Calculated properties

Calculations on Ba₂Mg₂As₂O (P6₃/mmc) (at 600 K) with r2SCAN+rVV10 yield a lattice thermal conductivity κ_L in the a direction of 2.0 W/m·K, a lattice contribution to the b-axis thermal conductivity of 2.0 W/m·K and a LTC along the c-axis of 1.6 W/m·K. Calculations on Pm-3m LaSn3(110) on Pca21 HfO2(100) with r2SCAN+rVV10 yield a minimum distance across the interface d_min of 2.33 Å and an interfacial dipole shift of -0.77 eV.